- cubic perovskite KTaO3, +2% biaxial strain in the (110) plane, other dimensions held: hybrid DFT (HSE06) computed electronic band gap 3.35 eV [lab value: unstrained KTaO3 (cubic perovskite, Pm-3m): band gap = 3.65 eV (77 K, second of two analyses of same data, Faraday effect)]
- EuPtBr6 (C2/c): hybrid DFT (HSE06) computed electronic band gap 0.97 eV
- ScZrPt2 (Amm2): DFT (r2SCAN) product of resistivity and electron mean free path along the least favourable axis 17.4 ×10⁻¹⁶ Ω m²
- NiRh4Ga3 (R-3m): DFT (r2SCAN) unscreened Drude plasma energy 3.91 eV, minimum principal-axis bare plasma energy ħω_p,min 3.53 eV, lowest plasmon energy ħω_pl 19.71 eV, solar-weighted absorptance of an optically thick sample 44 %, luminous transmittance T_lum for a 10 nm thin film 20 %, spectral width of the hyperbolic regime 0.00 eV